First-principles data

Calculations on 2H-tungsten(IV) sulfide (No. 194) (+2.25% shear strain between [11-20] and [0001]) with DD-PBE0 yield a calculated bandgap energy of 1.55 eV. Experiment gives unstrained WS2 (P63/mmc) a band gap of 1.35 eV (indirect).

With DFT-PBEsol, we obtain for LuOs2Ge2 (I4/mmm) a calculated bandgap energy of 0.00 eV.

Calculations on NaTiSe₄ (No. 14) (+2% biaxial strain in the (010) plane) with hybrid DFT (HSE06) yield a calculated bandgap energy of 1.84 eV.

Calculations on Sn₄Ge₁₀SiC (No. 1) (-2.25% biaxial strain in the (001) plane, other dimensions held) with MS2 yield a calculated bandgap energy of 0.00 eV.

With hybrid DFT (HSE06), we obtain for K₃SbO₄ (No. 13) a calculated bandgap energy of 3.72 eV.

Calculations on B11 TiAu (P4/nmm) (+2.4% uniaxial strain along [001]) with rev-vdW-DF2 yield a calculated bandgap energy of 0.00 eV.

Calculations on HgSiSe (No. 156) (at 2 GPa) with DFT (LDA) yield a calculated bandgap energy of 0.00 eV.

Calculations on Cd₆S₅Se (No. 164) with HSE03 yield a calculated bandgap energy of 0.54 eV.

With hybrid DFT (HSE06), we obtain for Ba₃AuO (No. 12) a calculated bandgap energy of 0.00 eV.

With evGW@r²SCAN, we obtain for Ag₂HgCl₂Br₂ (No. 5) a calculated bandgap energy of 3.59 eV.

Calculations on InGaPSb (No. 25) (+1.5% uniaxial strain along [100]) with AM05 yield a calculated bandgap energy of 0.00 eV.

With DFT-PBEsol, we obtain for Rh₂TaGa (No. 225) a calculated bandgap energy of 0.00 eV.